{"formula": "Y6FeBi2", "sg": "P-62m", "xc": "LDA", "volume of the conventional unit cell (Z = 1) [Å³]": 232.6}
{"formula": "InNi2Sb", "sg": "Pmma", "xc": "r2SCAN+rVV10", "volume of the conventional unit cell [Å³]": 135.0, "number of atoms in the cell": 8}
{"formula": "W3MoS8", "sg": "Pmm2", "xc": "GFN1-xTB (tight binding)", "volume of the conventional unit cell [Å³]": 205.9, "number of formula units Z": 1, "volume per atom [Å³]": 17.16}
{"formula": "Nb3W", "sg": "Fm-3m", "xc": "PBEsol", "volume of the conventional unit cell [Å³]": 270.9, "number of formula units Z": 4}